| Compound | Space group | Case | Method | Remark | Result |
|---|---|---|---|---|---|
| Cu<sub>3</sub>Au<sub>2</sub>Al<sub>2</sub> | No. 12 | - | r2SCAN | - | N_3d(E<sub>F</sub>) of Cu in states/(eV·Cu atom) 0.099; N_5d(E<sub>F</sub>) of Au in states/(eV·Au atom) 0.083; N_3p(E<sub>F</sub>) of Al in states/(eV·Al atom) 0.34 |
| GdNi<sub>2</sub>Ga | No. 51 | double counting: fixed, bands: r2scan, kelvin: 600 | r2SCAN+DMFT at 600 K with a fixed double counting | - | magnetic-ion character at the poorer band edge in DMFT, set to 0 if gapless or if a wide band determines the gap 0.00 % |
| Fe<sub>4</sub>CoGa<sub>5</sub> | No. 123 | - | rev-vdW-DF2 | - | average DOS within approximately ±0.2 eV of the Fermi level 1.005 states/eV per atom; spin polarization near the Fermi level -66.02 %; maximum atom-resolved spin moment 0.700 μ_B |
| amorphous As20Sb20Te60 | - | - | a learned potential | - | ρ 5.794 g/cm^3; atomic density 30.106 atoms/nm³; average coordination number Z 2.893 |
| AlYZn<sub>2</sub> | No. 225 | - | PBEsol | - | Poisson's ratio ν<sub>H</sub> in the Hill approximation 0.359; polycrystalline longitudinal sound velocity 4.429 km s⁻¹; v<sub>t</sub> (polycrystal) 2.074 km s⁻¹; Debye characteristic temperature from elastic data 266.5 K |
| AuAsOS | P21 | O vacancy, site 2a at 0.08 -0.08 0.47, in the growth that favours it most | r2SCAN with HSE06 band edges | further charges may be stable | defect formation energy with E<sub>F</sub> halfway between the VBM and CBM 1.05 eV |
| KTlF<sub>2</sub> | No. 11 | - | r2SCAN | - | F 2p electron count per atom (filled states) 5.7; centroid of the occupied F 2p PDOS (E<sub>VBM</sub> = 0) -2.82 eV |
| Y<sub>2</sub>CoPt | No. 38 | - | r2SCAN | - | largest sphere-integrated spin magnetic moment 1.65 μ_B |